Computed values

With DFT (r2SCAN), we obtain for Pt5Co24 (space group No. 217) an elastic constant (C11) of 360 GPa, an elastic constant (C12) of 154 GPa and an elastic constant (C44) of 50.9 GPa.
Calculations on Ti5B2Sb (space group No. 140) with DFT (r2SCAN) yield an elastic constant (C11) of 258 GPa, an elastic constant (C12) of 101 GPa, an elastic constant (C13) of 94.0 GPa, an elastic constant (C33) of 192 GPa, an elastic constant (C44) of 89.9 GPa and an elastic constant (C66) of 57.3 GPa.
Calculations on C6H16N2O10Te2V2 (space group P-1) with r2SCAN+rVV10 yield an elastic constant (C45) of 2.7 GPa, an elastic constant (C46) of 1.7 GPa and an elastic constant (C56) of -4.7 GPa.
Calculations on V2O5 (space group Pnma) with r2SCAN+rVV10 yield an elastic constant (C44) of 8.3 GPa, an elastic constant (C55) of 10.7 GPa and an elastic constant (C66) of 7.6 GPa.
Calculations on Ca2BiSnO6 (space group R3) with DFT (r2SCAN) yield an elastic constant (C15) of -6.0 GPa.
With r2SCAN+U, we obtain for ZrInMnF7 (space group No. 63) an elastic constant (C44) of 10.4 GPa, an elastic constant (C55) of 13.3 GPa and an elastic constant (C66) of 21.0 GPa.
With DFT (r2SCAN), we obtain for Au2PdHf (space group No. 59) an elastic constant (C11) of 280 GPa, an elastic constant (C12) of 140 GPa, an elastic constant (C13) of 116 GPa, an elastic constant (C22) of 207 GPa, an elastic constant (C23) of 151 GPa and an elastic constant (C33) of 283 GPa.
Calculations on potassium tetrathiovanadate (space group No. 62) with r2SCAN+rVV10 yield an elastic constant (C11) of 43.2 GPa, an elastic constant (C12) of 18.0 GPa, an elastic constant (C13) of 13.1 GPa, an elastic constant (C22) of 31.6 GPa, an elastic constant (C23) of 15.8 GPa and an elastic constant (C33) of 38.5 GPa.
With DFT (r2SCAN), we obtain for Ag2ZnSiO4 (space group Pc) an elastic constant (C44) of 15.6 GPa, an elastic constant (C55) of 21.3 GPa, an elastic constant (C66) of 15.1 GPa, an elastic constant (C15) of 6.1 GPa, an elastic constant (C25) of 0.6 GPa and an elastic constant (C35) of 7.8 GPa.
Calculations on C6H10MnN8O (space group No. 2) with r2SCAN+rVV10 yield an elastic constant (C45) of -1.2 GPa, an elastic constant (C46) of 1.4 GPa and an elastic constant (C56) of -0.3 GPa.
Calculations on Ga2Ca3GeSi (space group No. 44) with DFT (r2SCAN) yield an elastic constant (C11) of 144 GPa, an elastic constant (C12) of 18.1 GPa, an elastic constant (C13) of 26.2 GPa, an elastic constant (C22) of 92.6 GPa, an elastic constant (C23) of 24.1 GPa and an elastic constant (C33) of 122 GPa.
With DFT (r2SCAN), we obtain for Sn2Ca6NF (space group No. 225) an elastic constant (C11) of 102 GPa, an elastic constant (C12) of 24.7 GPa and an elastic constant (C44) of 45.8 GPa.
Calculations on Ni3CoY2Si4 (space group No. 115) with DFT (r2SCAN) yield an elastic constant (C11) of 263 GPa, an elastic constant (C12) of 59.6 GPa, an elastic constant (C13) of 112 GPa, an elastic constant (C33) of 235 GPa, an elastic constant (C44) of 99.4 GPa and an elastic constant (C66) of 65.4 GPa.
With DFT (r2SCAN), we obtain for Cr2Ni3Pt3 (space group Pmmm) an elastic constant (C44) of 118 GPa, an elastic constant (C55) of 132 GPa and an elastic constant (C66) of 121 GPa.
Calculations on YMgPt2Al2 (space group P-3m1) with DFT (r2SCAN) yield an elastic constant (C11) of 215 GPa, an elastic constant (C12) of 104 GPa, an elastic constant (C13) of 76.2 GPa, an elastic constant (C33) of 116 GPa, an elastic constant (C44) of 35.3 GPa and an elastic constant (C14) of 3.7 GPa.
Calculations on Pd2Ba2Ge (space group No. 43) with DFT (r2SCAN) yield an elastic constant (C44) of 17.2 GPa, an elastic constant (C55) of 17.4 GPa and an elastic constant (C66) of 26.0 GPa.
Calculations on Ni2W (space group No. 71) with DFT (r2SCAN) yield an elastic constant (C44) of 176 GPa, an elastic constant (C55) of 61.7 GPa and an elastic constant (C66) of 159 GPa.
Calculations on ZrPdBi2O6 (space group No. 5) with DFT (r2SCAN) yield an elastic constant (C11) of 142 GPa, an elastic constant (C12) of 57.0 GPa, an elastic constant (C13) of 71.5 GPa, an elastic constant (C22) of 143 GPa, an elastic constant (C23) of 137 GPa and an elastic constant (C33) of 219 GPa.
Calculations on Nb5Ta4Zr (space group No. 123) with DFT (r2SCAN) yield an elastic constant (C11) of 244 GPa, an elastic constant (C12) of 130 GPa, an elastic constant (C13) of 135 GPa, an elastic constant (C33) of 228 GPa, an elastic constant (C44) of 37.2 GPa and an elastic constant (C66) of 36.4 GPa.
Calculations on Ca4Rh2Zn3 (space group C2/m) with DFT (r2SCAN) yield an elastic constant (C46) of -9.5 GPa.
With r2SCAN+rVV10, we obtain for ordered HgTe0.25Se0.5S0.25 (space group No. 121) an elastic constant (C13) of 43.8 GPa, an elastic constant (C33) of 60.9 GPa, an elastic constant (C44) of 19.8 GPa and an elastic constant (C66) of 18.3 GPa.
Calculations on C12H14N2O3 (space group P-1) with r2SCAN+rVV10 yield an elastic constant (C45) of -1.8 GPa, an elastic constant (C46) of 3.4 GPa and an elastic constant (C56) of -0.7 GPa.
With r2SCAN+U, we obtain for ordered Sr1.5Ca0.5MnO4 (space group No. 99) an elastic constant (C11) of 276 GPa, an elastic constant (C12) of 76.7 GPa, an elastic constant (C13) of 78.5 GPa, an elastic constant (C33) of 258 GPa, an elastic constant (C44) of 74.2 GPa and an elastic constant (C66) of 98.9 GPa.
With DFT (r2SCAN), we obtain for MgSiAsP (space group No. 9) an elastic constant (C11) of 123 GPa, an elastic constant (C12) of 43.9 GPa, an elastic constant (C13) of 60.1 GPa, an elastic constant (C22) of 123 GPa, an elastic constant (C23) of 60.2 GPa and an elastic constant (C33) of 82.3 GPa.